First-principles data

According to RPBE, orthorhombic Bi3 Hf1 Zr2 (010) [Cmcm] (slab: large) has an Ead of H using RPBE of -0.708 eV.

According to r2SCAN meta-GGA, tetragonal La4 N5 Y1 [I4] has a distance to the convex hull of 31 meV per atom, a cohesive energy per atom of 5.96 eV/atom and a calculated density of 6.60 g/cm3.

At the r²SCAN+rVV10 shifted to the HSE06 gap level, C12H10O16Tb2 [P-1] shows a long-wavelength refractive index of 1.73, a high-frequency dielectric constant of 2.99, an index of refraction n for 589 nm light of 1.76, a zero-frequency electronic birefringence Δn(0) of 0.195, a birefringence Δn at 589 nm of 0.221 and a νd of 30.

According to PBE0, lanthanum-site strontium neighboring a vacancy on the lanthanum sublattice (SrLa–VLa) in rhombohedral lanthanum aluminate (remark: Sr_La–v_La(0) has rearranged away from the named sites; the host may rearrange around Sr_La–v_La(0)) has a binding energy Eb for (Sr_La–V_La)× formed from Sr_La′ + V_La• (> 0 is attractive) of 1.01 eV.